Calculated properties

MnFe2Ni (space group P4/mmm), +1.6% biaxial strain in the (001) plane, other dimensions held | PBEsol (remark: doubtful) | density of states N(E) averaged over approximately EF ± 0.2 eV: 1.043 states/eV per atom | average Fermi velocity: 3.083 10⁵ m/s | electron spin polarization in an energy window around EF: 11.23 % | maximum atom-resolved spin moment: 1.999 Bohr magnetons | strain energy per atom: 6.858 meV per atom | mean in-plane stress (negative in compression): 6.231 GPa
Zn3PdLa2Ge4 (space group P-4m2, No. 115) | r2SCAN | principal EFG component Vzz at the La site: -2.68 ×10²¹ V/m² | asymmetry parameter η of the La EFG tensor: 0.85 | magnitude of the La quadrupole coupling constant: 13.4 MHz | highest zero-field quadrupole resonance frequency of the La nuclei: 2.64 MHz | principal EFG component Vzz at the Pd site: -2.39 ×10²¹ V/m² | asymmetry parameter η of the Pd EFG tensor: 0.00
Y3Ca (space group P-6m2, No. 187) | r2SCAN | hyperbolic bandwidth: 0.00 eV | average interband contribution to Im(ε) in the 800–2500 nm range: 29
AlMn4Ta3 (space group P4/mmm, No. 123) | r2SCAN | μ_0M_s: 0.56 T | spin polarization at the Fermi level: -21 %